Computed values

r2SCAN+rVV10 predicts that Fr3Sb in P63/mmc, #194 has a density of states at the Fermi level of 0.071 per eV per atom.
r²SCAN predicts that InPdSr4 in C2/c, #15 has a density of states at the Fermi level of 0.61 per eV per atom.
r²SCAN gives InLaGe in Cmcm, #63 a density of states at the Fermi level of 0.36 per eV per atom.
r²SCAN gives V5Se4 in C2/m, #12 a density of states at the Fermi level of 0.024 per eV per atom.
r²SCAN predicts that Ga2Co2CaB in P4/mmm, #123 has a density of states at the Fermi level of 0.31 per eV per atom.
r²SCAN gives Ni3Pd3Sn2 in Pmmm a density of states at the Fermi level of 0.39 per eV per atom.
r²SCAN gives TaCo3 in R-3m a density of states at the Fermi level of 0.75 per eV per atom.
r²SCAN gives Ru3Ba8N8 in C2/m, #12 a density of states at the Fermi level of 0.44 per eV per atom.